According to r2SCAN+rVV10, a (110)-oriented surface of orthorhombic cesium zinc orthophosphate (Pna21) has a surface ionization energy of 5.4 eV. According to r2SCAN + spin-orbit coupling, holes in the valence band of orthorhombic MgS3Zn2 (Cmc21) has a highest power factor over relaxation time (300 K) of 13 ×10¹⁰ W/(m K² s), a highest power factor over relaxation time (600 K) of 37 ×10¹⁰ W/(m K² s) and a highest power factor over relaxation time (900 K) of 58 ×10¹⁰ W/(m K² s). At the rev-vdW-DF2 level, WSSe (P-6m2) (-1% biaxial strain in the (0001) plane) (remark: doubtful) shows a hole mass (harmonic mean over directions) of 0.824 m_e. At the r2SCAN+rVV10 with HSE06 band edges level, an orthorhombic platinum dioxide (100)/palmierite-type barium orthovanadate (01-12) heterostructure shows a valence offset (film less substrate) of 1.26 eV and a conduction offset (film less substrate) of -1.96 eV. At the r2SCAN+U level, LiCrV(P2O7)2 (P1) shows a volume of 12 Å³ per atom. According to DFT-r2SCAN, monoclinic PrS6Sc3 (P21/m) has an energy of formation of -2.2 eV per atom. At the DFT-r2SCAN level, tetragonal Si10TaV2W2 (I4/mmm) shows a plasma frequency of 3.47 eV, a rms Fermi velocity of 4.97 ×10⁵ m/s, a resistivity times mean free path of 21.3 ×10⁻¹⁶ Ω m², a lowest plasma frequency of 1.77 eV, a highest plasma frequency of 4.07 eV and a resistivity times mean free path along best axis of 15.9 ×10⁻¹⁶ Ω m². According to PBE0, a complex of a Zr-on-In substitution and the In vacancy in bixbyite diindium trioxide (Ia-3) (remark: the host may rearrange around Zr_In–v_In(+1)) has a transition level above valence band (+1/-2) of 2.13 eV.